Simulation summary

rhombohedral Hg2(BF4)F3 (#148) by HSE06+D3 -> net moment m per formula unit 0.00 Bohr magnetons
tetragonal CrMn2Ru intermetallic (#123) by r2SCAN -> net moment m per formula unit 4.06 Bohr magnetons
tetragonal Zn2SeS (#122) by r2SCAN -> net moment m per formula unit 0.00 Bohr magnetons
tetragonal Ba9Ge4O (#87) by r2SCAN+rVV10 -> net moment m per formula unit 0.00 Bohr magnetons
trigonal (SeF6)11(TeF6) (#147) by optB86b-vdW -> net moment m per formula unit 0.00 Bohr magnetons
trigonal CuPbF6 (copper lead fluoride) (#147) by N12 (remark: doubtful) -> net moment m per formula unit 0.43 Bohr magnetons
SrMgBiSb (P4/nmm) by r2SCAN -> net moment m per formula unit 0.00 Bohr magnetons
WMn3 (Cmcm) by r2SCAN -> net moment m per formula unit 1.65 Bohr magnetons
SrRe2Si2 (I4/mmm) by r2SCAN -> net moment m per formula unit 0.00 Bohr magnetons
hexagonal MnSi2 (manganese silicide) (#180) by r2SCAN -> net moment m per formula unit 1.00 Bohr magnetons
cubic SrHg intermetallic (#221) by PBE -> net moment m per formula unit 0.00 Bohr magnetons
trigonal BiTeBr (#156) by HSE06+D3 -> net moment m per formula unit 0.00 Bohr magnetons
orthorhombic Hf2Ti2VN5 (hafnium titanium vanadium nitride) (#44) by r2SCAN (remark: another spin order may be lower) -> net moment m per formula unit 1.65 Bohr magnetons
NiTa5Sb9 (P4/n) by PBE -> net moment m per formula unit 0.00 Bohr magnetons
monoclinic UCu2P2O10 (#12) by HSE06 -> net moment m per formula unit 0.00 Bohr magnetons
orthorhombic ZrMnSi (zirconium manganese silicide) (#62) by r2SCAN -> net moment m per formula unit 0.00 Bohr magnetons